Within HSE06, cubic PuGa₃ [Pm3̄m] is found to have a cell volume of 76.85 Å³ and a number of atoms in the cell of 4.